r²SCAN run on MgNb2Ir3 in P4/mmm finished: resistivity times mean free path along worst axis = 11.9 ×10⁻¹⁶ Ω m²
r²SCAN run on Ba2Cu6P5 in I4/mmm finished: resistivity times mean free path along worst axis = 44.9 ×10⁻¹⁶ Ω m²
r²SCAN run on Zr3Ir in Cmcm finished: resistivity times mean free path along worst axis = 18.4 ×10⁻¹⁶ Ω m²
r²SCAN run on Sc2Ni3Si5 in Cmc21 finished: resistivity times mean free path along worst axis = 207 ×10⁻¹⁶ Ω m²
r²SCAN run on NiIr in C2/m finished: resistivity times mean free path along worst axis = 9.78 ×10⁻¹⁶ Ω m²
r²SCAN run on LaMg2Au2Zn2 in R-3m finished: resistivity times mean free path along worst axis = 16.6 ×10⁻¹⁶ Ω m²
r²SCAN run on Pd8In2S in Immm finished: resistivity times mean free path along worst axis = 21.7 ×10⁻¹⁶ Ω m²
r²SCAN run on LiCoGa5 in P4/mmm finished: resistivity times mean free path along worst axis = 13.4 ×10⁻¹⁶ Ω m²
r²SCAN run on YPd2In2 in P4/nmm finished: resistivity times mean free path along worst axis = 33.5 ×10⁻¹⁶ Ω m²
r²SCAN run on Zr4N5 in I4/m finished: resistivity times mean free path along worst axis = 25.3 ×10⁻¹⁶ Ω m²
r²SCAN run on Ru2HfIn in P4/mmm finished: resistivity times mean free path along worst axis = 14.4 ×10⁻¹⁶ Ω m²
r²SCAN run on YNiAs in P-6m2 finished: resistivity times mean free path along worst axis = 16.7 ×10⁻¹⁶ Ω m²
r²SCAN run on Hf2Mn2Al in P4/mbm finished: resistivity times mean free path along worst axis = 20.1 ×10⁻¹⁶ Ω m², spin polarisation of current = 44 %
r²SCAN run on CaIr2P in I4_1/amd finished: resistivity times mean free path along worst axis = 58.3 ×10⁻¹⁶ Ω m²
r²SCAN run on Cu15ZnAl4 in P4/mmm finished: resistivity times mean free path along worst axis = 8.50 ×10⁻¹⁶ Ω m²
r²SCAN run on La3Sc in I4/mmm finished: resistivity times mean free path along worst axis = 17.1 ×10⁻¹⁶ Ω m²